SrBa₂TeO₆ (R-3) was studied in r2SCAN meta-GGA, where its E_hull equals 0.0 meV/atom, its atomization energy per atom equals 5.08 eV/atom, its density ρ equals 6.12 g/cm³ and its energy of formation including the spin-orbit interaction equals -2.555 eV/atom. K3USn2Te6 (C2/m) was studied in r2SCAN+rVV10, where its E_hull equals 9 meV/atom, its atomization energy per atom equals 3.45 eV/atom, its density ρ equals 5.23 g/cm³ and its energy of formation including the spin-orbit interaction equals -0.891 eV/atom.